How well do first-principles methods describe fluorite EuF2?

Poisson's ratio: calculated: HSE06 0.299; revPBE+D3 0.305; r²SCAN 0.312; PBE 0.307; PBE0 0.3; LDA 0.333; PBE+D3 0.312; PBEsol 0.318; AM05 0.309; B3LYP 0.3; optB88-vdW 0.319; r2SCAN0 0.306; revPBE 0.296; r2SCANh 0.308 | expt.: 0.294 (fluorite, 300 K, Hill average, ultrasonic pulse)
LO phonon: calculated: HSEsol 354 cm⁻¹; PBEsol+U, on the crystal relaxed again in that, with a U of 8.8 eV on Eu 348 cm⁻¹; B3LYP 337 cm⁻¹; PBEsol+U, on the crystal relaxed again in that 349 cm⁻¹ | expt.: 347 cm⁻¹ (fluorite, 298 K)
TO phonon: calculated: optB88-vdW 177 cm⁻¹; r²SCAN 186 cm⁻¹; r2SCANh 191 cm⁻¹; HSEsol 192 cm⁻¹; HSE06 177 cm⁻¹; PBE 159 cm⁻¹; PBEsol 175 cm⁻¹; PBE0 179 cm⁻¹; rev-vdW-DF2 173 cm⁻¹; AM05 161 cm⁻¹; revPBE+D3 162 cm⁻¹; LDA 196 cm⁻¹; r2SCAN+rVV10 195 cm⁻¹; optB86b-vdW 175 cm⁻¹ | expt.: 194 cm⁻¹ (fluorite, 298 K); 203 cm⁻¹ (fluorite, 80 K)
Debye temperature: calculated: r²SCAN 297 K | expt.: 243 K (CaF2 type, 298 K, diffraction, X-ray Debye-Waller factors)
Longitudinal speed of sound: calculated: r²SCAN 4.33 km/s | expt.: 4.085 km/s (fluorite, 300 K, Hill average, ultrasonic pulse)
Electronic dielectric constant: calculated: B3LYP 2.4; HSEsol 2.48 | expt.: 2.42 (fluorite, 80 K)